Computed values

B1 Ba1 K1 O3 in C2/m, no. 12 was studied in OFR2, where its E_form equals -2.53 eV/atom.

YIrSn3 in I4mm was studied in r²SCAN, where its E_form equals -0.40 eV/atom.

Within r²SCAN, LaIr3Pt2 in P6/mmm is found to have an E_form of -0.56 eV/atom.

TiCrSe2 in P-31m was studied in N12 (remark: doubtful), where its E_form equals -0.62 eV/atom.

Within r²SCAN, K8 Mo6 O24 Th1 in P-1, no. 2 is found to have an E_form of -2.42 eV/atom.

Hf1 Li3 Pa3 Se8 in R-3m, no. 166 was studied in r²SCAN, where its E_form equals -1.52 eV/atom.

Within PET-OMAD-S (machine-learned potential), B4 Ga1 Ti3 in Pmmm, no. 47 is found to have an E_form of -0.94 eV/atom.

MgZn5S2Se2Te2 in P1 was studied in r²SCAN, where its E_form equals -0.85 eV/atom.

Mg3 Rh4 Zn1 Zr4 in I4mm, no. 107 was studied in MACE-MPA-0 (machine-learned potential), where its E_form equals -0.54 eV/atom.

Sr3Al2O6 in P1 was studied in HSE, where its E_form equals -2.93 eV/atom. When Sr3Al2O6 (Pa-3) is measured, the formation enthalpy is -844.79 kcal/mol (298 K).

rock-salt ytterbium monoxide was studied in r²SCAN, where its E_form equals -3.18 eV/atom.

La1 Sc1 Zn4 in P6/mmm, no. 191 was studied in r²SCAN, where its E_form equals -0.42 eV/atom.

C4 Hf1 P1 V4 in I4/mmm, no. 139 was studied in MACE-MPA-0 (machine-learned potential), where its E_form equals -0.21 eV/atom.

Within r²SCAN, Ag2Au3Ge in Cmmm is found to have an E_form of 0.05 eV/atom.

Within r2SCAN+rVV10, Cl2 In1 Tl1 in Amm2, no. 38 is found to have an E_form of -1.10 eV/atom.

Within r2SCAN+rVV10, AgSeBr4 in C2/c is found to have an E_form of -0.19 eV/atom.

Within SCAN, As4 Ga2 Sn1 Zn1 in I-42m, no. 121 (remark: doubtful: it includes the strain energy of another functional's geometry) is found to have an E_form of -0.29 eV/atom.

Ba5 Nb2 O9 in I4/mmm, no. 139 was studied in r²SCAN, where its E_form equals -2.98 eV/atom.

Within MACE-MPA-0 (machine-learned potential), Hf1 O7 Sc2 Si1 in Cm, no. 8 is found to have an E_form of -3.46 eV/atom.

Al3 Hf1 Si1 in P42/nmc, no. 137 was studied in r²SCAN, where its E_form equals -0.33 eV/atom.

Ga1 Ru1 Sc1 in Cmcm, no. 63 was studied in r²SCAN, where its E_form equals -0.61 eV/atom.

Al1 Ir1 Mn1 V1 in F-43m, no. 216 was studied in r²SCAN, where its E_form equals -0.58 eV/atom.

Cd1 Ge1 In1 Sb3 in P21, no. 4 was studied in r2SCANh, where its E_form equals -0.07 eV/atom.

Within r²SCAN, Na2 O7 Si2 Sn1 in P-1, no. 2 is found to have an E_form of -2.52 eV/atom.